Within r2SCAN, Cr2InSi (space group Amm2, #38) (remark: the magnetic order is undecided) is found to have a magnetic moment of 0.46 μB/atom.
Co3CuInSb (space group P3m1) was studied in PBEsol, where its magnetic moment equals 0.18 μB/atom.
LaFe4Al8 (space group I4/mmm) (-2.25% biaxial strain in the (001) plane) was studied in TM, where its magnetic moment equals 0.44 μB/atom.
Within PBEsol, FeIrRh3 (space group Cm, #8) (remark: not the ground state) is found to have a magnetic moment of 0.57 μB/atom.
Li2Cu2NpSe4 (space group C2/m) was studied in r2SCAN, where its magnetic moment equals 0.00 μB/atom.
Fe2O4Y (space group R-3m, #166) was studied in r2SCAN, where its magnetic moment equals 0.00 μB/atom.
GeKPd2 (space group P6_3/mmc, #194) was studied in r2SCAN, where its magnetic moment equals 0.00 μB/atom.